Simulation summary

Fe5Al3 (Pmmm) was studied in r2SCAN, where its cell volume V (8 atoms) equals 100.0 Å³.